With r2SCAN, we obtain for rhombohedral LaPdAuZn (#160) a g(EF) of 0.48 per eV per atom.

Calculations on BaFeZnGa2 (P4/mmm) with r2SCAN yield a R at λ = 450 nm of 53 %, a R at λ = 550 nm of 49 %, a R at λ = 633 nm of 53 % and a R at λ = 650 nm of 53 %.

With r2SCAN, we obtain for monoclinic Mg4PdBi (#15) an unscreened Drude ħω_p of 3.54 eV, an unscreened plasma energy (minimum over polarisation directions) of 2.88 eV, a lowest plasmon excitation energy of 11.30 eV, a quasi-static Q_LSPR (−ε1/ε2) at 633 nm of 0.31, a total solar absorptance of an opaque surface of 36 % and a VLT (10 nm film) of 20 %.

Calculations on orthorhombic InVO4 (#30) with r2SCAN yield a √⟨u_a²⟩ of In at 298 K of 0.066 Å, an In rms displacement from equilibrium along b, ⟨u_b²⟩^(1/2), at 298 K of 0.071 Å, a square root of the c-axis mean-square displacement (MSD) of In at 298 K of 0.070 Å, a √⟨u_a²⟩ of V at 298 K of 0.060 Å, a V rms displacement from equilibrium along b, ⟨u_b²⟩^(1/2), at 298 K of 0.071 Å and a square root of the c-axis mean-square displacement (MSD) of V at 298 K of 0.080 Å.